DFT results

Q: What does r2SCAN give for AlSi31 in I-43m?
A: The cell volume V (64 atoms) is 1302 Å³.

Task: estimate the r²SCANh result for Mg2CdSb2 in P-4m2.
Answer: cell volume V 145.9 Å³ and number of formula units Z 1